Simulation summary

According to DFT-PBEsol, Ni₃Zn₃Al [#166] has a unit cell volume (hexagonal axes, Z = 3) of 268.9 Å³.
At the LDA+U level, HfSn2GeO8 [Cmm2] shows a unit cell volume (Z = 2) of 275.4 Å³.
At the BLYP level, Ba₂LaTaSe₆ [#148] shows a unit cell volume (hexagonal axes, Z = 3) of 992.1 Å³.
At the DFT-PBE level, K2PbP3 [R-3m] shows a unit cell volume (hexagonal axes) of 441.2 Å³ and a number of formula units Z of 3.
According to LC-ωPBE, Li₂MgZnAs₂ [#115] has a unit cell volume of 106.4 Å³ and a number of formula units Z of 1.
According to r2SCAN+rVV10, In₂GeTe₃ [#71] has a unit cell volume of 342.6 Å³ and a number of formula units Z of 2.
According to DFT-r2SCAN, Ba₂CeNbO₆ [#12] has a unit cell volume of 318.6 Å³ and a number of atoms in the cell of 20.
According to r2SCAN+SOC, rock salt ScP has a unit cell volume of 150.4 Å³ and a number of atoms in the cell of 8.
According to DFT-r2SCAN, MgPb₂ZnTe₄ [#25] has a unit cell volume of 309.1 Å³, a number of atoms in the cell of 8 and a volume per atom of 38.63 Å³.
According to PET-MAD-S 1.6 (machine-learned potential), Cs₂AgAsCl₆ [#123] has a unit cell volume (Z = 1) of 286.8 Å³.
According to DFT-HSE06, BeIn₂SnAs₂P₂ [#5] has a unit cell volume (Z = 2) of 381.2 Å³.
According to r2SCAN+U, CuO [Pbam] has a unit cell volume of 421.6 Å³ and a number of atoms in the cell of 40.
According to DFT-PBEsol, Pd₂CuH₂ [#139] has a unit cell volume of 91.30 Å³ and a number of atoms in the cell of 10.
At the MACE-MPA-0 (machine-learned potential) level, Ca₄Bi₄O₈IBrCl₂ [#8] shows a unit cell volume of 844.2 Å³ and a number of atoms in the cell of 40.
At the r2SCAN+U level, CsCoO₂ [#71] shows a unit cell volume of 328.5 Å³, a number of formula units Z of 4 and a volume per atom of 20.53 Å³.
At the r2SCAN+D3(BJ) level, Sr₂GaAl [#160] shows a unit cell volume (hexagonal axes) of 417.4 Å³, a number of atoms in the cell of 12 and a volume per atom of 34.78 Å³.
At the DFT-r2SCAN level, Y3CuAl2 [P4/mmm] shows a unit cell volume of 135.9 Å³, a number of atoms in the cell of 6 and a volume per atom of 22.65 Å³.
According to DFT-r2SCAN, CuZrP₂ [#129] has a unit cell volume of 120.6 Å³, a number of atoms in the cell of 8 and a volume per atom of 15.07 Å³.
According to DFT (LDA), InGa₂As₂Sb [#8] has a unit cell volume (24 atoms) of 629.0 Å³.
According to DFT-PBE, Sc₂Ir₅GaB₂ [#127] has a unit cell volume of 271.4 Å³ and a number of formula units Z of 2.
At the PET-OMat-S (machine-learned potential) level, Mg₃ZnHf₄Co₆ [#6] shows a unit cell volume of 223.5 Å³ and a number of atoms in the cell of 14.
At the DFT (LDA) level, InGa₂Al₂As₅ [#119] shows a unit cell volume of 471.2 Å³ and a number of formula units Z of 2.
According to DFT-PBEsol, Ti₃W [#223] has a unit cell volume (Z = 2) of 128.7 Å³.
At the optB86b-vdW level, ZrNCl [R-3m] shows a unit cell volume (hexagonal axes, 18 atoms) of 312.1 Å³.
At the DFT-r2SCAN level, Au₂CuGa [#38] shows a unit cell volume (Z = 2) of 123.8 Å³ and a volume per atom of 15.48 Å³.
At the DFT-r2SCAN level, TaTiC2 [Pmmn] shows a unit cell volume (Z = 2) of 85.20 Å³ and a volume per atom of 10.65 Å³.
At the r2SCAN+rVV10 level, CoV₂S₆ [#12] shows a unit cell volume (18 atoms) of 308.7 Å³ and a volume per atom of 17.15 Å³.
According to DFT-PBEsol, Sc₂SbSe [#166] has a unit cell volume (hexagonal axes) of 263.4 Å³ and a number of atoms in the cell of 12.
According to DFT-PBEsol, V₅B₂As [#140] has a unit cell volume of 353.0 Å³ and a number of formula units Z of 4.
At the DFT-PBEsol level, KAlSe₂ [#122] shows a unit cell volume (Z = 4) of 449.6 Å³ and a volume per atom of 28.10 Å³.
At the DFT (LDA) level, ZrSn₂N₄ [#160] shows a unit cell volume (hexagonal axes) of 545.2 Å³, a number of atoms in the cell of 42 and a volume per atom of 12.98 Å³.
At the DFT-r2SCAN level, NbAl₂ [#62] shows a unit cell volume of 194.0 Å³, a number of atoms in the cell of 12 and a volume per atom of 16.17 Å³.